PET-OMat-S (machine-learned potential) gives MnCoPd<sub>2</sub>Ni<sub>2</sub> in No. 10 a unit cell volume of 76.97 Å³ and a number of formula units Z of 1.